First-principles data

crystal & symmetry & system & theory & remark & result \\
\hline
ThCr2Si2-type BaPd₂As₂ & - & 4.5 GPa & OFR2 & - & volume 19.8 Å³/atom \\
Nb₃B₄ & Immm, #71 & +0.8% biaxial strain parallel to (010) & v2-sregTM & - & density of states within about 0.2 eV of the Fermi level 0.294 states/eV per atom \\
AgAu₂O₄ & I4₁/a, #88 & - & DFT (r2SCAN) & - & bulk modulus 109 GPa \\
BaAu₂P₄ & Fddd, #70 & mobile electrons & r2SCAN + spin-orbit coupling & The undoped crystal's own electrons and holes change the coefficient by 10 μV/K or more up to 10¹⁹ per cm³ at 600 K and up to 10²⁰ at 900 K, and the second set's often at heavier doping and lower temperature too. Those values, of which some even have their sign reversed, hang on the gap, and on giving electrons and holes the same relaxation time. r2SCAN usually makes a gap too narrow. HSE06 gives these bands a gap of 0.74 eV & highest power factor over relaxation time (300 K) 15 ×10¹⁰ W/(m K² s); highest power factor over relaxation time (600 K) 39 ×10¹⁰ W/(m K² s); highest power factor over relaxation time (900 K) 57 ×10¹⁰ W/(m K² s) \\
Fe₄P₃ & C2/m, #12 & - & DFT (r2SCAN) & - & states at the Fermi level per eV per atom of its element (Fe 3d) 0.48; states at the Fermi level per eV per atom of its element (P 3p) 0.10 \\
NaCHN4·H2O & Pmma & - & r2SCAN+rVV10 & - & field gradient Vzz (O) -12.8 ×10²¹ V/m²; field gradient's asymmetry (O) 0.86; quadrupole coupling size (O) 7.93 MHz; highest NQR line (O) 2.14 MHz \\
ZrTiTe₄ & P2/m, #10 & - & DFT (r2SCAN) & - & phonon energy below which half of the resistivity at 77 K lies 11 meV \\
calcium pyrosulfate (CaS₂O₇) & P1̄, #2 & - & DFT-PBEsol & - & energy of formation -1.92 eV/atom \\
UOsGa₅ & P4/mmm, #123 & - & DFT (r2SCAN) & - & energy above hull 0.0 meV/atom; cohesive energy 4.34 eV/atom; density 10.13 g/cm³; formation energy with spin-orbit coupling -0.377 eV/atom \\
K₂Zn₂Be₂Si₃O₁₁ & Imma, #74 & - & DFT (r2SCAN) & - & energy above hull 0.0 meV/atom; cohesive energy 5.52 eV/atom; density 3.32 g/cm³ \\
WMnIr₂ & P4/mmm, #123 & - & DFT (r2SCAN) & - & volume 14.1 Å³/atom \\
ZrN (100) [Fm3̄m]/Sr₄As₂O (001) [I4/mmm] interface & - & - & r2SCAN+rVV10 & - & shortest distance across 2.70 Å; interface dipole 0.226 eV \\
Zn₄Be₃Si₃O₁₂S & P4̄3n, #218 & 300 K & DFT (r2SCAN) & - & frequency below which heat is carried (50%) 57 cm-1; frequency below which heat is carried (90%) 104 cm-1 \\
LiRhO₂ (0001) [R3̄m]/CsICl₂ (011̄2) [R3̄m] interface & - & - & r2SCAN+rVV10 & - & work of separation 0.34 J/m²; shortest distance across 2.49 Å; interface dipole -1.60 eV \\
amorphous InGaZnO (atomic ratio In:Ga:Zn:O = 14.3:14.3:14.3:57.1) & - & substitutional C on the Zn site (C$_{\mathrm{Zn}}$), ⟨E$_f$⟩ over sites, E$_F$ = 0 relative to VBM, elemental references C (graphite) and Zn (hcp) & DFT (r2SCAN) & the same calculation in HSE06 failed its lab check; a learned potential made the glass & formation energy (charge +2) -1.09 eV; formation energy (charge 0) 3.26 eV \\
Sc₄Se₅S & C2/m, #12 & - & DFT (r2SCAN) & - & volume 23.8 Å³/atom \\